We ran r²SCAN on Hf4Ni3As8 (space group P-4m2) and found that its reflectivity (450 nm) is 52 %, its reflectivity (550 nm) is 55 %, its reflectivity (633 nm) is 58 % and its reflectivity (650 nm) is 58 %.

When Sr3Ca3Au4 (space group Amm2) is calculated with r²SCAN, the reflectivity (450 nm) is 62 %, the reflectivity (550 nm) is 68 %, the reflectivity (633 nm) is 69 % and the reflectivity (650 nm) is 69 %.

We ran r²SCAN on WFe2Ir (space group I-4m2) and found that its reflectivity (450 nm) is 57 %, its reflectivity (550 nm) is 57 %, its reflectivity (633 nm) is 57 % and its reflectivity (650 nm) is 57 %.

When hexagonal Hf3Rh2Ga3 (space group P-62m) is calculated with r²SCAN, the reflectivity (450 nm) is 52 %, the reflectivity (550 nm) is 55 %, the reflectivity (633 nm) is 58 % and the reflectivity (650 nm) is 57 %.

We ran r²SCAN on orthorhombic LaPt2In (space group Amm2) and found that its reflectivity (450 nm) is 48 %, its reflectivity (550 nm) is 50 %, its reflectivity (633 nm) is 51 % and its reflectivity (650 nm) is 52 %.

When orthorhombic Zr2Ag3In3 (space group Pmmm) is calculated with r²SCAN, the reflectivity (450 nm) is 44 %, the reflectivity (550 nm) is 44 %, the reflectivity (633 nm) is 43 % and the reflectivity (650 nm) is 43 %.

We ran r²SCAN on monoclinic YCuC (space group C2/m) and found that its reflectivity (450 nm) is 44 %, its reflectivity (550 nm) is 46 %, its reflectivity (633 nm) is 49 % and its reflectivity (650 nm) is 49 %.

When hexagonal Y3Au2In3 (space group P-62m) is calculated with r²SCAN, the reflectivity (450 nm) is 48 %, the reflectivity (550 nm) is 49 %, the reflectivity (633 nm) is 64 % and the reflectivity (650 nm) is 65 %.

When monoclinic LiSbPo2 (space group C2/c) is calculated with r²SCAN+rVV10, the reflectivity (450 nm) is 66 %, the reflectivity (550 nm) is 70 %, the reflectivity (633 nm) is 63 % and the reflectivity (650 nm) is 62 %.

When orthorhombic Mo2CrB2 (space group Immm) is calculated with r²SCAN, the reflectivity (450 nm) is 53 %, the reflectivity (550 nm) is 54 %, the reflectivity (633 nm) is 55 % and the reflectivity (650 nm) is 55 %.

When tetragonal Ca4LaZn5 (space group P4/mmm) is calculated with r²SCAN, the reflectivity (450 nm) is 59 %, the reflectivity (550 nm) is 58 %, the reflectivity (633 nm) is 55 % and the reflectivity (650 nm) is 57 %.

We ran r²SCAN on Sr3Pt4Al4 (space group Cmcm) and found that its reflectivity (450 nm) is 48 %, its reflectivity (550 nm) is 63 %, its reflectivity (633 nm) is 60 % and its reflectivity (650 nm) is 61 %.

When tetragonal Ca2ZrIr4Ge3 (space group P-4m2) is calculated with r²SCAN, the reflectivity (450 nm) is 47 %, the reflectivity (550 nm) is 44 %, the reflectivity (633 nm) is 48 % and the reflectivity (650 nm) is 49 %.

When trigonal ZrTi6Mo2 (space group P-3m1) is calculated with r²SCAN, the reflectivity (450 nm) is 51 %, the reflectivity (550 nm) is 52 %, the reflectivity (633 nm) is 57 % and the reflectivity (650 nm) is 59 %.

We ran r²SCAN on monoclinic IrPd2Al8 (space group C2/m) and found that its reflectivity (450 nm) is 53 %, its reflectivity (550 nm) is 54 %, its reflectivity (633 nm) is 58 % and its reflectivity (650 nm) is 58 %.

We ran r²SCAN on orthorhombic Sr3Pd4Zn4 (space group Immm) and found that its reflectivity (450 nm) is 50 %, its reflectivity (550 nm) is 63 %, its reflectivity (633 nm) is 61 % and its reflectivity (650 nm) is 61 %.